Cu7Ge2 [P-62m] was studied in DFT-r2SCAN, where its volume of the conventional unit cell (Z = 1) equals 112.7 Å³.
ordered InSb0.5As0.5 [Pmm2, #25] was studied in DFT-PBE, where its cell volume V (12 atoms) equals 395.7 Å³.
Within SevenNet-l3i5+D3(BJ) (machine-learned potential), 2H-WSe2 [P63/mmc] is found to have a volume of the unit cell of 119.9 Å³ and a number of atoms in the cell of 6.
Within TM, AgAl3Pr [I4mm, #107] (remark: doubtful: the cell isn't fully relaxed) is found to have a volume of the conventional unit cell (10 atoms) of 201.8 Å³.
BeZrTe [P-3m1] was studied in DFT-r2SCAN, where its unit cell volume (6 atoms) equals 129.1 Å³ and its volume per atom equals 21.51 Å³.
Within DFT-r2SCAN, Ga8Li9Sr2 [R-3m, #166] is found to have a cell volume V (hexagonal axes, 57 atoms) of 1017 Å³.
AlB2-type ScZn2 was studied in HSE12s, where its volume of the conventional unit cell (3 atoms) equals 53.56 Å³.
Within AM05, Co3Fe [P63/mmc, #194] is found to have a unit cell volume of 84.03 Å³, a number of atoms in the cell of 8 and a volume per atom of 10.50 Å³.